DFT results

## Cs$_2$RbAg$_3$P$_2$ [R$\bar{3}$m]
r²SCAN+rVV10 results
electron density of states mass: 0.60 m_e
effective density of conduction states at 300 K: 1.2e+19 per cm³
distance to the next conduction band: 0.16 eV
hole mass: 1.6 m_e
hole density of states mass: 4.6 m_e
effective density of valence states at 300 K: 2.5e+20 per cm³

## La$_3$Pd$_2$Sn$_3$ [Cmcm]
r²SCAN, for the best-conducting or the mean polarisation results
remark: above a zero of ε1 at 0.61 eV that is too damped to count
energy of the lowest plasmon for the best-conducting or the mean polarisation: 12.41 eV

## SrTi(AsO$_4$)$_2$ [C2/m], electron transport
HSE06 + SOC results
Seebeck coefficient at 300 K (doping 1e+18 per cm³): -602 μV/K
Seebeck coefficient at 300 K (doping 1e+19 per cm³): -404 μV/K
Seebeck coefficient at 300 K (doping 1e+20 per cm³): -206 μV/K
Seebeck coefficient at 300 K (doping 1e+21 per cm³): -42 μV/K

## InGeO [C2/m]
r2SCAN results
density: 5.27 g/cm³
energy above competing phases: 97 meV/atom
cohesive energy: 3.97 eV/atom

## MnAu$_5$Zn [P4/mmm]
r2SCAN results
energy of formation: -0.17 eV per atom

## Y$_3$HfBi$_5$ [P6$_3$/mcm]
r²SCAN+rVV10 results
colour CIELAB (L*): 80
colour CIELAB (a*): -3
colour CIELAB (b*): 3
colour CIELAB (C*): 4

## TlCuPS$_3$ [P2$_1$/c], electron transport
r²SCAN + SOC results
Seebeck coefficient at 600 K (doping 1e+18 per cm³): -549 μV/K
Seebeck coefficient at 600 K (doping 1e+19 per cm³): -354 μV/K
Seebeck coefficient at 600 K (doping 1e+20 per cm³): -185 μV/K
Seebeck coefficient at 600 K (doping 1e+21 per cm³): -72 μV/K

## La$_3$Mg$_7$In$_4$ (201) surface [C2/m]
r²SCAN+rVV10 results
surface energy: 1.03 J/m²

## SrMg$_2$N$_2$(0001)/ZrGeO$_4$(112) stack
r²SCAN+rVV10 results
work of separation: 2.32 J/m²
shortest distance across: 1.86 Å
interface dipole: -2.92 eV

## Nb$_3$B$_4$ [Immm]
HSE03 results
calculated band gap: 0.00 eV
lab value: band gap = 0 eV (metallic, no gap)

## Fm-3m Cu(100) on Pa-3 FeS2(100)
r²SCAN+rVV10 results
shortest distance across: 2.17 Å
interface dipole: -0.0712 eV

## UZrSe4 [C2/m]
r²SCAN+rVV10 results
energy of formation: -1.49 eV per atom

## HfZr3TiTcSe12 [P1]
r²SCAN+rVV10 results
calculated band gap: 0.31 eV

## SrBe$_2$N$_2$ [I4/mcm]
r2SCAN results
static permittivity: 11.9

## Hf2CuSn [P4/mmm]
HSE06 results
density of states within about 0.2 eV of the Fermi level: 0.628 states/eV per atom
mean Fermi velocity: 4.268 10⁵ m/s
shear modulus (Hill average): 46.88 GPa
Young's modulus (Hill average): 124.0 GPa
elastic constant C11: 159.9 GPa
elastic constant C12: 86.06 GPa

## VOF3 [P21/c], at 300 K
r²SCAN+rVV10 results
median free path (heat carriers): 7.3 nm
median speed (heat carriers): 2.3 km/s
median lifetime (heat carriers): 2.7 ps